Calculated properties

GGA-PBEsol gives triclinic MgIn<sub>2</sub>SeS<sub>2</sub>Te [P1, triclinic] a K<sub>0</sub> of 29 GPa.
r²SCAN predicts that cubic MgZrPdHg [F-43m, cubic] has a K<sub>0</sub> of 114 GPa.